Simulation summary

1. PtPdLaGe2 in I-4m2: r²SCAN unit cell volume 195.5 Å³, number of formula units Z 2, volume per atom 19.55 Å³
2. HgAg2SiSTe3 in Cm: HSE conventional cell volume 477.0 Å³, number of formula units Z 2, volume per atom 29.81 Å³
3. RePbS2Se2 in P3m1: rev-vdW-DF2 unit cell volume 135.9 Å³, number of formula units Z 1
4. GeSiO4 in Cc: revPBE conventional cell volume 376.6 Å³, number of atoms in the cell 24, volume per atom 15.69 Å³